DFT-PBEsol predicts that Bi (space group Pnma) has a lattice parameter a of 6.373 Å, a unit cell dimension b of 4.566 Å, a length of lattice vector c of 4.561 Å, a ρ of 10.46 g/cm3 and a mean distance to the closest neighbouring atom of 3.213 Å. In the lab, Bi (rhombohedral, R-3m) shows a density of 9.8 g/cm³ (298 K).

BLYP gives geikielite (MgTiO3) a lattice parameter a of 5.128 Å and a length of lattice vector c of 14.165 Å. Measurements on it find a = 5.053, c = 13.89 Å (ilmenite, powder).

hybrid DFT (HSE06) predicts that PtSiS (space group Pca21) has a lattice parameter a of 5.763 Å, a unit cell dimension b of 5.844 Å, a length of lattice vector c of 5.714 Å, a ρ of 8.809 g/cm3 and a mean distance to the closest neighbouring atom of 2.261 Å.

DFT (r2SCAN) gives ordered Ba0.5Ca0.5AuAs (space group P-3m1) a lattice parameter a of 4.491 Å, a length of lattice vector c of 8.513 Å, a ρ of 8.055 g/cm3 and a mean distance to the closest neighbouring atom of 2.836 Å.